Sc5IrZn4 (space group P4/mmm) / MACE-MPA-0 (machine-learned potential) / unit cell volume (Z = 1): 182.1 Å³
AgCl₆Cs₂Y (space group Fm3̄m) / PET-OMAD-S+D3(BJ) (machine-learned potential) / unit cell volume: 1134 Å³ / number of atoms in the cell: 40
LuN₂Y (space group P3̄m1) / DFT-PBEsol / unit cell volume: 164.2 Å³ / number of formula units Z: 3 / volume per atom: 13.68 Å³
Cs₂CuSe₃SnTe (space group Cm) / DFT (r2SCAN) / unit cell volume: 547.9 Å³ / number of formula units Z: 2
GaGe₃Mn₄ (space group R3) / DFT (r2SCAN) / unit cell volume (hexagonal axes, Z = 3): 347.0 Å³
S₃SeYb₄ (space group Pm3̄m) / PET-OMat-S (machine-learned potential) / unit cell volume (8 atoms): 163.1 Å³
Cl₆GeScTl (space group P312) / DFT-PBEsol / unit cell volume: 262.9 Å³ / number of formula units Z: 1
Bi₄SY₅ (space group I4/m) / DFT-PBEsol / unit cell volume: 567.1 Å³ / number of atoms in the cell: 20
GeSi4Se6 (space group F-43m) / DFT (r2SCAN) / unit cell volume (Z = 4): 1210 Å³
Co₂FeSi (space group Fm3̄m) / DFT (r2SCAN) / unit cell volume: 175.6 Å³ / number of formula units Z: 4
Ba₂Cl₂HgO₂ (space group C2/m) / DFT (LDA) / unit cell volume: 319.3 Å³ / number of atoms in the cell: 14
SnSi2Ge3 (space group P3m1) / MS0 / unit cell volume: 141.6 Å³ / number of atoms in the cell: 6